Calculated properties

Formula & Space group & Theory & Result \\
\hline
Fr$_2$Pu$_3$O$_{14}$Te$_2$ & P-1, No. 2 & r2SCAN+U & Fr-site V$_{zz}$ -19.4 ×10²¹ V/m²; asymmetry parameter of the electric field gradient at Fr 0.53; Te-site V$_{zz}$ -45.0 ×10²¹ V/m²; asymmetry parameter of the electric field gradient at Te 0.17 \\
AlCo$_4$Zr & F-43m, No. 216 & DFT-r2SCAN & Zr-site V$_{zz}$ 0.00 ×10²¹ V/m²; Co-site V$_{zz}$ -4.66 ×10²¹ V/m²; asymmetry parameter of the electric field gradient at Co 0.00; magnitude of e²qQ/h at the Co site 47.3 MHz; maximum cobalt nuclear quadrupole resonance (NQR) frequency 10.1 MHz; Al-site V$_{zz}$ 0.00 ×10²¹ V/m² \\
kravtsovite (Ag$_2$PdS) & - & DFT-r2SCAN & Ag-site V$_{zz}$ 6.54 ×10²¹ V/m²; asymmetry parameter of the electric field gradient at Ag 0.41; S-site V$_{zz}$ 2.96 ×10²¹ V/m²; asymmetry parameter of the electric field gradient at S 0.83; magnitude of e²qQ/h at the S site 4.97 MHz; maximum sulfur nuclear quadrupole resonance (NQR) frequency 2.75 MHz \\
silica (SiO$_2$) & C2/c, No. 15 & DFT-r2SCAN & Si-site V$_{zz}$ 0.56 ×10²¹ V/m²; asymmetry parameter of the electric field gradient at Si 0.48 \\
CoMgY$_2$La & P4/mmm, No. 123 & DFT-r2SCAN & Mg-site V$_{zz}$ 0.28 ×10²¹ V/m²; asymmetry parameter of the electric field gradient at Mg 0.00; magnitude of e²qQ/h at the Mg site 1.34 MHz; maximum magnesium nuclear quadrupole resonance (NQR) frequency 0.402 MHz; Co-site V$_{zz}$ 5.31 ×10²¹ V/m²; asymmetry parameter of the electric field gradient at Co 0.00 \\
Ir$_3$Fe$_2$Cr & Cmmm, No. 65 & DFT-r2SCAN & Cr-site V$_{zz}$ -1.42 ×10²¹ V/m²; asymmetry parameter of the electric field gradient at Cr 0.21; magnitude of e²qQ/h at the Cr site 5.16 MHz; maximum chromium nuclear quadrupole resonance (NQR) frequency 2.60 MHz \\
SnCaF$_6$ & R-3, No. 148 & DFT-r2SCAN & Ca-site V$_{zz}$ -0.33 ×10²¹ V/m²; asymmetry parameter of the electric field gradient at Ca 0.00; magnitude of e²qQ/h at the Ca site 0.326 MHz; maximum calcium nuclear quadrupole resonance (NQR) frequency 0.070 MHz; Sn-site V$_{zz}$ -0.41 ×10²¹ V/m²; asymmetry parameter of the electric field gradient at Sn 0.00 \\
YNiRhGe2 & I-4m2 & DFT-r2SCAN & Rh-site V$_{zz}$ -3.12 ×10²¹ V/m²; asymmetry parameter of the electric field gradient at Rh 0.00; Ge-site V$_{zz}$ 5.73 ×10²¹ V/m²; asymmetry parameter of the electric field gradient at Ge 0.61; magnitude of e²qQ/h at the Ge site 27.2 MHz; maximum germanium nuclear quadrupole resonance (NQR) frequency 4.39 MHz \\
NbLi$_6$CsO$_6$ & R-3m, No. 166 & DFT-r2SCAN & Cs-site V$_{zz}$ -9.19 ×10²¹ V/m²; asymmetry parameter of the electric field gradient at Cs 0.00; magnitude of e²qQ/h at the Cs site 0.762 MHz; maximum cesium nuclear quadrupole resonance (NQR) frequency 0.163 MHz; Li-site V$_{zz}$ 0.23 ×10²¹ V/m²; asymmetry parameter of the electric field gradient at Li 0.36 \\
Sr2PtCu & Amm2 & DFT-r2SCAN & Cu-site V$_{zz}$ -4.51 ×10²¹ V/m²; asymmetry parameter of the electric field gradient at Cu 0.93; magnitude of e²qQ/h at the Cu site 24.0 MHz; maximum copper nuclear quadrupole resonance (NQR) frequency 13.6 MHz \\
FeTl$_3$Na$_3$O$_8$ & C2/m, No. 12 & DFT-r2SCAN & Fe-site V$_{zz}$ 3.18 ×10²¹ V/m²; asymmetry parameter of the electric field gradient at Fe 0.38 \\
AgCu$_4$Ca$_2$Ge$_3$ & P-4m2, No. 115 & DFT-r2SCAN & Ca-site V$_{zz}$ 0.82 ×10²¹ V/m²; asymmetry parameter of the electric field gradient at Ca 0.18; magnitude of e²qQ/h at the Ca site 0.804 MHz; maximum calcium nuclear quadrupole resonance (NQR) frequency 0.172 MHz; Ag-site V$_{zz}$ 8.05 ×10²¹ V/m²; asymmetry parameter of the electric field gradient at Ag 0.00 \\
SnZn$_2$Ag$_4$ & I4/mmm, No. 139 & DFT-r2SCAN & Ag-site V$_{zz}$ -4.01 ×10²¹ V/m²; asymmetry parameter of the electric field gradient at Ag 0.74; Zn-site V$_{zz}$ -3.69 ×10²¹ V/m²; asymmetry parameter of the electric field gradient at Zn 0.00; magnitude of e²qQ/h at the Zn site 10.9 MHz; maximum zinc nuclear quadrupole resonance (NQR) frequency 3.27 MHz \\
OsScSrO$_6$ & P312, No. 149 & DFT-r2SCAN & Sr-site V$_{zz}$ -3.31 ×10²¹ V/m²; asymmetry parameter of the electric field gradient at Sr 0.04; magnitude of e²qQ/h at the Sr site 24.4 MHz; maximum strontium nuclear quadrupole resonance (NQR) frequency 4.06 MHz; Sc-site V$_{zz}$ 2.02 ×10²¹ V/m²; asymmetry parameter of the electric field gradient at Sc 0.94 \\
VZnAsO$_6$ & P-31c, No. 163 & DFT-r2SCAN & O-site V$_{zz}$ 7.12 ×10²¹ V/m²; asymmetry parameter of the electric field gradient at O 0.89; magnitude of e²qQ/h at the O site 4.41 MHz; maximum oxygen nuclear quadrupole resonance (NQR) frequency 1.19 MHz \\
Sc2ZrPd4Ge4 & Immm & DFT-r2SCAN & Sc-site V$_{zz}$ 0.62 ×10²¹ V/m²; asymmetry parameter of the electric field gradient at Sc 0.54; magnitude of e²qQ/h at the Sc site 3.31 MHz; maximum scandium nuclear quadrupole resonance (NQR) frequency 0.689 MHz; Zr-site V$_{zz}$ 1.82 ×10²¹ V/m²; asymmetry parameter of the electric field gradient at Zr 0.79 \\